Simulation summary

DFT-r2SCAN predicts that LiAc2PuS5 [Cmc21] has a minimum lithium–sulfur bond distance d_min of 2.37 Å, a minimum plutonium–sulfur bond distance d_min of 2.69 Å and a minimum actinium–sulfur bond distance d_min of 3.00 Å.
DFT-r2SCAN predicts that Tm5Ir4Ge10 [P4/mbm] has a Tm-5d N(EF) per eV per Tm atom of 0.38, an Ir-5d N(EF) per eV per Ir atom of 0.36, a Ge-4s N(EF) per eV per Ge atom of 0.028 and a Ge-4p N(EF) per eV per Ge atom of 0.23.
r²SCAN shifted to the HSE06 gap gives LaAuOTe [P4/nmm] an ordinary refractive index at 589 nm of 3.47 and an index of refraction along c at a wavelength of 589 nm of 3.59.
r²SCAN+rVV10 gives digallium pentatelluride [Cmc21] a minimum gallium–tellurium bond distance d_min of 2.57 Å and a minimum Te–Te interatomic distance of 3.01 Å.
mBEEF gives zirconium disilicide [P6222] a computed band gap of 0.00 eV. When ZrSi2 (Cmcm) is measured, the band gap is 0 eV (metallic, no gap).
r²SCAN+U gives Sr2CoSi2O7 [P-421m] (300 K) a wavenumber below which vibrational modes carry 50% of the heat current of 49 1/cm and a wavenumber below which vibrational modes carry 90% of the heat current of 159 1/cm.
DFT-r2SCAN gives Ba2InRuO6 [Fm-3m] a Weiss constant θ of -153 K.
DFT-r2SCAN predicts that Ag2TlSe2 [I4/mmm] has a ΔHf of -0.19 eV/atom.
DFT-r2SCAN predicts that Sc2Zn5Al [Amm2] has a minimum Zn–Zn interatomic distance of 2.65 Å, a minimum zinc–aluminum bond distance d_min of 2.66 Å and a minimum scandium–zinc bond distance d_min of 2.82 Å.
DFT-r2SCAN predicts that FrHgF3 [Pm-3m] has a CBM effective mass of 0.33 m_e.
DFT-r2SCAN predicts that Ti5MoSn2 [I4/mmm] has a ΔHf of -0.29 eV/atom.
DFT-r2SCAN gives Ba3CuGa2 [C2/c] a B0 of 27 GPa.
r²SCAN+rVV10 with HSE06 band edges gives Zn vacancy in Mg3ZnTe4 [P-43m] a zero-phonon line energy E_ZPL for capture of an electron by the defect with charge -1 of 1.48 eV, a reorganization energy for electron capture by the q = -1 defect of 0.43 eV, an average phonon energy ⟨ħω⟩ for electron trapping at a defect of charge -1 of 24 meV, a lower bound on the Huang–Rhys factor S for electron capture in charge state -1 of 18.4, a classical barrier for nonradiative electron capture in the -1 charge state of 0.63 eV and an emission maximum assuming radiative electron capture by a center of charge -1 of 1.05 eV.
DFT-PBEsol predicts that digallium trisulfide [I41md] (+2% axial strain along [001] at fixed cross-section) has a harmonic average of the effective mass of holes over crystal directions of 0.608 m_e, a strain energy Es of 1.177 meV atom⁻¹ and a longitudinal stress in uniaxial tension (+) or compression (−) of 1.027 GPa.
r²SCAN+U predicts that the (01-12) surface of ilmenite-type NiMnO3 [R-3] (ending in O over O and Ni, from the bulk band edges) has an E_vac − E_CBM of 4.49 eV.
r²SCAN+U predicts that CoWO3F2 [Cmcm] has an average Bader charge of Co of 1.56 e, an average Bader charge of W of 3.23 e, an average Bader charge of O of -1.08 e and an average Bader charge of F of -0.77 e.
HSEsol predicts that Na2BiTi2TaO3F12 [Cc] has a ΔHf of -3.17 eV/atom.
DFT-HSE06 gives Ag2SiSe3 [Cc] a ΔHf of -0.38 eV/atom.
r²SCAN + spin-orbit coupling predicts that Ca2MoN3 [P-1] has a spin-orbit-induced spin splitting in the valence band of 0.00 meV, an α (VB spin splitting) of 0.00 eV Å, a conduction-band spin splitting Δc of 0.00 meV and a linear spin-splitting coefficient of the conduction band of 0.00 eV Å.
HSE06 + spin-orbit coupling predicts that p-type carriers in K2Al2O3F2 [C2/m] has a (S²σ/τ)_max at T = 300 K of 10 ×10¹⁰ W/(m K² s), a (S²σ/τ)_max at T = 600 K of 16 ×10¹⁰ W/(m K² s) and a (S²σ/τ)_max at T = 900 K of 17 ×10¹⁰ W/(m K² s).
r²SCAN+rVV10 gives Y3BiAs [Pnma] an average Bader charge of Y of 1.37 e, an average Bader charge of Bi of -1.99 e and an average Bader charge of As of -2.12 e.
DFT-PBEsol gives BaMg5P4 [P-3m1] a ΔHf of -0.79 eV/atom.
DFT-r2SCAN gives the (110) face of SnCoGe [F-43m] (slab thickness = 18.7 Å) a computed band gap of 0.00 eV.
DFT-r2SCAN predicts that Sc2Rh5AgB2 [P4/mbm] has an imaginary dielectric function ε2 (interband only) at 3 eV of 14 and an imaginary dielectric function ε2 (interband only) at 5 eV of 10.
r²SCAN shifted to the HSE06 gap predicts that Na2Cu3O4 [C2/m] has a static refractive index n(0) of 2.18, an optical dielectric constant of 4.76, a refractive index at 589 nm of 2.32, a long-wavelength refractive-index anisotropy of 0.417, an optical anisotropy Δn (589 nm) of 0.568 and an Abbe number of 9.4.
PBE0 gives a complex of B replacing Si and Hf replacing Si in β-trisilicon tetranitride [P63/m] (remark: some electrons of B_Si–Hf_Si(-2) may be the host's own) a binding energy Eb (isolated defects minus complex) for B_{Si}′ + Hf_{Si}′ ⇌ (B_{Si}-Hf_{Si})′′ of -0.05 eV.
DFT-PBEsol predicts that ScInGaN3 [P3m1] (pressure: 6 GPa) (remark: without LO-TO splitting) has a highest Γ-point phonon frequency of 639 1/cm.
r²SCAN+rVV10 predicts that CuSbS3 [R-3] has a density-of-states mass of conduction electrons of 0.14 m_e, an electron effective density of states (Nc) at 300 K of 1.4e+18 per cm³, an energy separation between the two lowest conduction bands of 0.52 eV, a mh of 0.79 m_e, a m*_DOS,h of 3.4 m_e and a Nv at 300 K of 1.6e+20 per cm³.
DFT-r2SCAN predicts that MgRuRhSn [F-43m] has a minimum magnesium–rhodium bond distance d_min of 2.72 Å, a minimum magnesium–ruthenium bond distance d_min of 2.72 Å and a minimum ruthenium–tin bond distance d_min of 2.72 Å.
AM05 predicts that Mo2AlC MAX phase has a density of states N(E) averaged over approximately EF ± 0.2 eV of 0.488 states/eV per atom.
PET-MAD-S 1.6 (machine-learned potential) predicts that AuAgCl6 [P312] (+1.5% biaxial strain in the (0001) plane) has a mean atomic volume of 24.2 A^3/atom.
r²SCAN shifted to the HSE06 gap predicts that monocalcium gallate [Pbcm] has a refractive index along the a axis at 589 nm of 1.85, an index of refraction along b at a wavelength of 589 nm of 1.90 and an index of refraction along c at a wavelength of 589 nm of 1.92. When CaGa2O4 (phase not stated) is measured, the refractive index is 1.751 (at 589 nm, least principal value) and the refractive index is 1.778 (at 589 nm, greatest principal value).